DFT results

Crystal & Space group & Functional & Result \\
\hline
NiRuY₂ & P4/mmm & PBEsol & unit cell volume (Z = 1) 74.99 Å³ \\
SnSi6 & P-3m1 & r2SCAN & unit cell volume (28 atoms) 602.0 Å³ \\
VTaO₄ & I4₁md & r2SCAN+rVV10 & unit cell volume 263.0 Å³; number of formula units Z 4 \\
CaY6Te8 & Fm-3m & r2SCAN+rVV10 & unit cell volume (60 atoms) 1844 Å³; volume per atom 30.74 Å³ \\
GaK₃S₃ & P2₁/c & HSE06 & unit cell volume 799.1 Å³; number of formula units Z 4 \\
Al₂GaInN₃P & Ima2 & r2SCAN & unit cell volume (32 atoms) 447.6 Å³; volume per atom 13.99 Å³ \\
In7PAs5Sb & R3m & r2SCAN & unit cell volume (hexagonal axes) 1219 Å³; number of formula units Z 3 \\
SnAuSr & P4/nmm & BEEF-vdW & unit cell volume (6 atoms) 179.3 Å³; volume per atom 29.89 Å³ \\
epsilon-Ag3Sn & Pmmn & PET-MAD-S 1.6 (machine-learned potential) & unit cell volume 151.0 Å³; number of formula units Z 2; volume per atom 18.87 Å³ \\
CuAu-ordered In₀.₅Ga₀.₅Sb & - & PBE+D3 & unit cell volume 130.7 Å³; number of atoms in the cell 4; volume per atom 32.67 Å³ \\
Al₇Zn₇AgGeP₈S₈ & R3m & r2SCANh & unit cell volume (hexagonal axes) 1938 Å³; number of atoms in the cell 96; volume per atom 20.19 Å³ \\
Al₆MnTi & P4/mmm & r2SCAN & unit cell volume (Z = 1) 118.9 Å³ \\
molybdenum(IV) oxide (MoO₂) & Pa3̄ & MACE-MPA-0 (machine-learned potential) & unit cell volume (Z = 4) 136.0 Å³ \\
hafnium(IV) oxide (HfO₂) & Pmn2₁ & HSE06 & unit cell volume 65.69 Å³; number of atoms in the cell 6 \\
HgCd₄S₃Te₂ & Cm & PBEsol & unit cell volume 563.2 Å³; number of formula units Z 2; volume per atom 28.16 Å³ \\
ordered Ga₀.₅Al₁.₅O₃ & R3̄ & SevenNet-l3i5 (machine-learned potential) & unit cell volume (hexagonal axes) 287.3 Å³; number of atoms in the cell 30 \\
TiPt₃Ca₄O₁₂ & R3̄ & r2SCAN & unit cell volume (hexagonal axes) 1511 Å³; number of atoms in the cell 120 \\
Cd₂PtLi & Fm3̄m & SCAN & unit cell volume (Z = 4) 268.2 Å³ \\
TlAuLi₆ & R3̄m & r2SCAN+rVV10 & unit cell volume (hexagonal axes) 397.0 Å³; number of atoms in the cell 24 \\
RaPH & P4/nmm & r2SCAN & unit cell volume (6 atoms) 143.0 Å³ \\
NbLa₂KO₆ & C2/m & Hartree-Fock & unit cell volume (Z = 4) 659.2 Å³; volume per atom 16.48 Å³ \\
CdPa2O6 & Immm & r2SCAN+U & unit cell volume (18 atoms) 233.3 Å³ \\
C₁₈H₁₀Cl₂O₂Se₂ & P2₁/c & HSE06+D3 & unit cell volume (Z = 2) 805.4 Å³; volume per atom 11.84 Å³ \\
CuPd₃Mg₄ & Cmmm & r2SCAN & unit cell volume (Z = 4) 499.9 Å³ \\
Ba3Y & P-6m2 & HSE06 & unit cell volume (4 atoms) 213.4 Å³ \\
Si4Sn3Ge & P-43m & r2SCAN & unit cell volume 205.2 Å³; number of formula units Z 1; volume per atom 25.65 Å³ \\
FeTi2O6 & P42/mnm & r2SCAN+U & unit cell volume 186.8 Å³; number of atoms in the cell 18 \\
ordered Al₀.₇₅In₀.₂₅As & P4̄3m & MS2 & unit cell volume (8 atoms) 192.8 Å³ \\
HgK₂BrCl₃ & Cm & r2SCAN & unit cell volume 423.3 Å³; number of formula units Z 2 \\
magnesium ultraphosphate (MgP₄O₁₁) & Cmce & r2SCAN & unit cell volume 1714 Å³; number of atoms in the cell 128; volume per atom 13.39 Å³ \\
alpha-ruthenium tetraphosphide & P2₁/c & PET-MAD-S 1.6 (machine-learned potential) & unit cell volume (Z = 2) 156.6 Å³; volume per atom 15.66 Å³ \\
marcasite-type ruthenium diphosphide & Pnnm & r2SCAN+rVV10 & unit cell volume 86.88 Å³; number of atoms in the cell 6 \\